Calculated properties

DD-RSH-CAM gives the Ge self-interstitial (Ge$_{\mathrm{i}}$) in K2NiF4-type Ca$_2$GeO$_4$ a (-/2-) thermodynamic transition level above the valence band edge of 5.10 eV and a (-/2-) thermodynamic transition level below the conduction band edge of 1.54 eV.

DFT-PBEsol predicts that the (11-20) surface of RbPdF6 [R-3m] (11.6 Å film) has a work function Φ of 8.65 eV.

DFT-r2SCAN predicts that tetragonal NiIrZrSi$_2$ [I$\bar{4}$m2] has a frequency of the lowest Γ-point optical mode (negative values denote imaginary frequencies) of 134.2 1/cm.

DD-r2SCANH predicts that rhombohedral HgCa$_2$I$_4$ [R$\bar{3}$m] has a theoretical E$_g$^dir of 5.060 eV.

r2SCAN+rVV10 predicts that Na3GdCl6 [R3] has a total magnetic moment per atom of 0.70 μB per atom.

r2SCAN+U gives orthorhombic VFe$_2$O$_4$ [Imma] an atomic volume of 10.8 Å^3/atom.

DFT-r2SCAN gives BaSi4O9 [P321] (remark: signs depend on the cell's orientation) a Pockels coefficient r$_{11}$ of 0.90 pm/V and a Pockels coefficient r$_{41}$ of -0.07 pm/V.

DFT-r2SCAN predicts that Fe2CoAl [Immm] has a relative change in magnetic moment per unit volumetric strain, (dM/M)/(dV/V) of 0.75 and an incompressibility K of 156 GPa.

r2SCAN+rVV10 gives ZrCl [P-3m1] a modulus of rigidity of 22.8 GPa, a Young's modulus E of 59.0 GPa, a Poisson's coefficient ν of 0.29, a volumetric mass density of 4.75 g/cm^3 and an incompressibility K of 40.9 GPa.

DFT-r2SCAN predicts that tetragonal Hf$_2$SrBa$_2$O$_7$ [I4/mmm] has a bulk modulus B of 135 GPa.

DFT-r2SCAN gives tetragonal CoMoBaP$_2$ [I$\bar{4}$m2] a Ba 5d PDOS at E$_F$ (states/eV/Ba atom) of 0.20, a Mo 4d PDOS at E$_F$ (states/eV/Mo atom) of 1.26, a Co 3d PDOS at E$_F$ (states/eV/Co atom) of 1.33 and a P 3p PDOS at E$_F$ (states/eV/P atom) of 0.14.

HSE06 + spin-orbit coupling gives p-type transport in orthorhombic PbAlO$_4$B [Pnma] a Seebeck coefficient at 900 K and a carrier concentration of 1e+18 cm⁻³ of 671 μV/K, a Seebeck coefficient at 900 K and a carrier concentration of 1e+19 cm⁻³ of 473 μV/K, a Seebeck coefficient at 900 K and a carrier concentration of 1e+20 cm⁻³ of 278 μV/K and a Seebeck coefficient at 900 K and a carrier concentration of 1e+21 cm⁻³ of 108 μV/K.

DFT-r2SCAN gives cubic IrVTi$_3$ [Pm$\bar{3}$m] an atomic volume of 16.1 Å^3/atom.

DFT-r2SCAN gives a (01$\bar{1}$2)-oriented surface of rhombohedral ScLuO$_2$ [R$\bar{3}$m] (remark: on (01−12), with the saddle 0.19 eV below the gas) a r2SCAN activation energy for H$_2$ dissociation from the gas phase of 0 eV.

DFT-r2SCAN predicts that triclinic Al$_3$CuSe$_5$ [P1] has a Kurtz–Perry effective second-harmonic generation coefficient d$_{KP}$ of 10.8 pm/V, a maximum SHG coefficient d for parallel pump and harmonic polarizations of 18.6 pm/V and a Miller coefficient of 0.081 pm/V.

DFT-r2SCAN predicts that orthorhombic Zn$_5$Pd [Cmmm] has an elastic tensor component C$_{11}$ of 149 GPa, an elastic tensor component C$_{12}$ of 101 GPa, an elastic tensor component C$_{13}$ of 112 GPa, an elastic tensor component C$_{22}$ of 146 GPa, an elastic tensor component C$_{23}$ of 107 GPa and an elastic tensor component C$_{33}$ of 141 GPa.

r2SCAN+U+rVV10 gives triclinic InVBF$_6$ [P1] a fully spin-polarised energy range at the top of the valence band of 1.23 eV and an energy of the other spin channel's band edge above the conduction band minimum of 0.06 eV.

r2SCAN with HSE06 band edges predicts that an In-on-Sb antisite defect (In$_{\mathrm{Sb}}$) in monoclinic InSbO$_4$ [P2$_1$/c] (remark: further charges may be stable) has an unpaired electron number in the q = 0 state of 0.00, an unpaired electron number in the q = -1 state of 1 and an unpaired electron number in the q = -2 state of 0.00.

phonons alone in r2SCAN, at 300 K gives CaZn11 [I41/amd] an electron MFP at room temperature (r²SCAN, incl. SOC correction if any) of 16.4 nm and a ρ$_{ph}$(300 K) of 15.52 μΩ·cm.

MACE-MPA-0 (machine-learned potential) predicts that tetragonal GaIr$_2$Ta [I4/mmm] has a formation enthalpy of -0.61 eV atom⁻¹.

DFT-r2SCAN gives tetragonal Ag$_2$YCa [P4/mmm] a Bader volume averaged over Ca sites of 15.5 Å³, a Bader volume averaged over Y sites of 17.0 Å³ and a Bader volume averaged over Ag sites of 32.8 Å³.

r2SCAN+rVV10 gives rhombohedral Ir$_3$NiSb$_{12}$ [R$\bar{3}$] a ρλ product along the least favorable axis of 74.3 ×10⁻¹⁶ Ω m².

DFT-r2SCAN gives cubic AgBa$_2$TeO$_6$ [Fm$\bar{3}$m] a ħω_p of 2.75 eV, an rms band velocity at the Fermi level of 3.89 ×10⁵ m/s, a ρ$_{0λ}$ product of 25.6 ×10⁻¹⁶ Ω m² and a transport spin polarization of -13 %.

DFT-PBEsol gives rhombohedral LiNaRbSb [R3m] (remark: without LO-TO splitting) a highest optical phonon frequency at Γ of 299 1/cm.

DFT-r2SCAN predicts that a (10$\bar{1}$1)-oriented surface of hexagonal Ti$_2$NaSe$_3$ [P6$_3$/mmc] has a surface energy σ of 0.57 J m⁻².

r2SCAN+U gives triclinic Mn$_2$Fe$_3$TiP$_6$O$_{24}$ [P1] a fully spin-polarised energy range at the top of the valence band of 0.55 eV and an energy of the other spin channel's band edge above the conduction band minimum of 2.12 eV.

DFT-r2SCAN gives orthorhombic AmBaO$_3$ [Imma] an electron m* (∥ b) of 2.1 mₑ, an a-axis electron effective mass of 2.8 mₑ and a c-axis electron effective mass of 3.1 mₑ.

DFT-r2SCAN gives tetragonal CoMoTa$_2$ [P4/mmm] a bulk modulus B of 223 GPa.

DFT-r2SCAN gives trigonal V$_2$IrBaO$_8$ [P$\bar{3}$] an atomic volume of 14.7 Å^3/atom.

r2SCAN+rVV10 gives monoclinic PbLaO$_5$N [Cm] a theoretical lowest direct energy gap with spin–orbit effects of 2.58 eV.

DFT-PBEsol predicts that rhombohedral AlCsS$_2$ [R$\bar{3}$m] has a m$_e$* of 0.43 mₑ.

r2SCAN + spin-orbit coupling predicts that p-type transport in orthorhombic Sn$_2$CaSe$_3$ [Immm] (remark: The undoped crystal's own electrons and holes change the coefficient by 10 μV/K or more up to 10¹⁹ per cm³ at 900 K, and the second set's often at heavier doping and lower temperature too. Those values hang on the gap, and on giving electrons and holes the same relaxation time. r2SCAN usually makes a gap too narrow. HSE06 gives these bands a gap of 0.72 eV) has a maximum PF/τ at room temperature with a Seebeck coefficient of at least 100 μV/K in magnitude of 3.9 ×10¹⁰ W/(m K² s) and a maximum PF/τ at 600 K with a Seebeck coefficient of at least 100 μV/K in magnitude of 37 ×10¹⁰ W/(m K² s).